Calculated properties

r2SCAN+SOC predicts that KHSeO3 (P-1) has a r2SCAN-calculated gap including spin-orbit effects of 4.79 eV.

r2SCAN+rVV10 with HSE06 band edges predicts that the Ca3SiO (100) (Pnma)/PbCl2 (100) (Pnma) interface has a valence band offset Ev(film) − Ev(substrate) of 4.00 eV.